Al₆MnGe₂ (P6̄2m) (on the lattice of MnAl6Sn2) was studied in HSE06 hybrid DFT, where its theoretical band gap equals 0.00 eV.
Within HSE06 hybrid DFT, VTi₅S₁₀ (P1̄) is found to have a theoretical band gap of 0.24 eV.
ZnCu₆Pt (P4/mmm) was studied in r2SCAN meta-GGA, where its average interband ε₂ between 800 and 2500 nm equals 54.
LaBiZnFeO6 (Pc) was studied in HSE06 hybrid DFT, where its theoretical band gap equals 1.01 eV.
AlYAg (P6₃/mmc) was studied in HSE06 hybrid DFT, where its mean atomic volume equals 21.8 Å³/atom.
Within r2SCAN+rVV10, non-crystalline Ge₄₀As₂₁Te₃₉ (remark: a learned potential made the glass) is found to have a density of 5.38 g/cm^3.
CuNiSb₂ (P3̄m1) was studied in PBEsol + SOC, where its electron–phonon mass-enhancement parameter λ equals 0.29, its percentage of the electron-phonon coupling constant λ from the three lowest branches equals 41 %, its superconducting critical temperature Tc equals 0.00 K, its Tc^aniso equals 0.00 K, its Sommerfeld constant γ including the electron-phonon factor (1 + λ) equals 4.5 mJ/(K² mol of formula units) and its spin-summed Fermi-level DOS equals 0.37 per eV per atom.
Within r2SCAN meta-GGA, AgCoS2 (P63/mmc) (at 300 K) is found to have a median mean free path (MFP) of heat-conducting phonons of 48 nm, a κ-weighted median phonon speed of 3.6 km/s and a median τ of heat-carrying phonons of 13 ps.
Within r2SCAN meta-GGA, VIr/ZnO (0001̄) is found to have an interfacial energy per unit area (γ_int) of -0.44 J/m².
clinosafflorite (cobalt diarsenide) was studied in r2SCAN meta-GGA, where its rms displacement u_rms of Co along [100] at T = 298 K equals 0.057 angstrom, its square root of the b-axis mean-square displacement of Co at 298 K equals 0.055 angstrom, its 298 K rms displacement ⟨u_c²⟩^(1/2) of cobalt atoms equals 0.057 angstrom, its rms displacement u_rms of As along [100] at T = 298 K equals 0.062 angstrom, its square root of the b-axis mean-square displacement of As at 298 K equals 0.059 angstrom and its 298 K rms displacement ⟨u_c²⟩^(1/2) of arsenic atoms equals 0.062 angstrom.
Within r2SCAN meta-GGA, CuRaSF (P4/nmm) is found to have a mean atomic volume of 20.2 Å³/atom.
Within r2SCAN meta-GGA, BPH (R3m) is found to have a formation enthalpy of -0.31 eV atom⁻¹.
Within r2SCAN meta-GGA, PtRuW₂ (Cmmm) is found to have a mean atomic volume of 15.0 Å³/atom.
Within DFT (PBEsol), Fe5Sn (Cmmm) (remark: without LO-TO splitting) is found to have a highest phonon wavenumber at q = 0 (without LO–TO splitting) of 316 1/cm.
Within r2SCAN+rVV10, P6/mmm HfB2(0001) on R-3m GeSb2Te4(0001) is found to have a d_min (film–substrate) of 2.72 angstrom and a dipole potential step across the interface of 0.386 eV.
Within r2SCAN+rVV10, SnCdSbP (Cc) is found to have a distance between the nearest tin and phosphorus atoms of 2.54 angstrom, a distance between the nearest cadmium and phosphorus atoms of 2.56 angstrom and a distance between the nearest tin and antimony atoms of 2.80 angstrom.
Within r2SCAN meta-GGA, FePS (P2/m) is found to have an intensity reflection coefficient at 450 nm of 50 %, an intensity reflection coefficient at 550 nm of 46 %, an intensity reflection coefficient at 633 nm of 45 % and an intensity reflection coefficient at 650 nm of 45 %.
The neutral magnesium vacancy in C15b SnCu₄Mg (Mg-rich) was studied in r2SCAN meta-GGA, where its defect formation energy without geometry optimisation equals 1.86 eV and its net magnetic moment change Δμ equals 0.0 μ_B.
NiZrSi(112) surface (Pnma) (no spin) was studied in r2SCAN meta-GGA, where its vacuum work function equals 4.10 eV.
Within r2SCAN and r2SCAN+rVV10, SiSeS (Ima2) is found to have a largest component of the Pockels tensor of 0.45 pm/V, a maximum electro-optic figure of merit n³r of 3.29 pm/V and a maximum electro-optic figure of merit n³r/ε (ε along the field) of 0.79 pm/V.
InFe₄Ti (F4̄3m) was studied in r2SCAN meta-GGA, where its formation enthalpy equals -0.09 eV atom⁻¹.
Sr₂CuB₂O₆ (C2/m) (at 300 K) was studied in r2SCAN meta-GGA, where its median mean free path (MFP) of heat-conducting phonons equals 9.7 nm, its κ-weighted median phonon speed equals 2.8 km/s and its median τ of heat-carrying phonons equals 3.3 ps.
VNbCu₆Se₈ (P4̄2m) was studied in GW (G0W0 from r2SCAN), where its quasiparticle renormalization factor Z at the VBM equals 0.71, its quasiparticle weight at the conduction band minimum equals 0.68 and its theoretical band gap with SOC equals 1.63 eV.
Within DFT (PBEsol), OsCdBr₆ (R3̄) is found to have a formation enthalpy of -0.49 eV atom⁻¹.
Within DFT (PBEsol), TiPd₃S₄ (Pm3̄n) is found to have a maximum magnetic moment on an individual atom of 1.17 μ_B, a magnetization of 0.00 T, an absolute spin polarisation at the Fermi level of 0.00 % and a ferromagnetic stabilization energy relative to the lowest competing magnetic order of -34 meV per magnetic atom.
Within r2SCAN meta-GGA, ordered Mg₀.₂Zn₀.₈S (P3m1) is found to have a formation enthalpy of -1.10 eV atom⁻¹.
Within r2SCAN+rVV10, PbHF₅ (C2/c) is found to have a number of 6s electrons per lead atom in filled states of 0.8, an occupied Pb 6s band center relative to the valence band maximum of -5.99 eV, a number of 6p electrons per lead atom in filled states of 0.6, an occupied Pb 6p band center relative to the valence band maximum of -2.73 eV, a number of 1s electrons per hydrogen atom in filled states of 0.3 and an occupied H 1s band center relative to the valence band maximum of -5.50 eV.
The neutral calcium vacancy in CuPt₃Ca₂ (R3̄m) (24-atom cell, from the pure elements) was studied in TM (remark: doubtful: it includes the strain energy of another functional's geometry), where its E_form equals 2.62 eV.
HgZnSSe (P3m1) was studied in HSE06 hybrid DFT, where its theoretical Eg^dir equals 0.785 eV.
Within r2SCAN meta-GGA, distrontium stannate (Cmce) is found to have a total (electronic + ionic) dielectric constant of 17.9.
Within r2SCAN meta-GGA, Ir₃RuTi₄ (Fmmm) is found to have a position of the reflectivity dip of 640 nm and a dip reflectance of 50 %.
C₇H₇NO₄ (Pna2₁) was studied in r2SCAN+rVV10, where its electron DOS mass mde equals 5.3 m₀, its Nc at 300 K equals 3.1e+20 cm⁻³, its energy separation to the next conduction band equals 0.00 eV, its valence-band hole effective mass equals 8.8 m₀, its density of states effective mass of holes equals 8.7 m₀ and its effective density of states in the valence band at 300 K equals 6.4e+20 cm⁻³.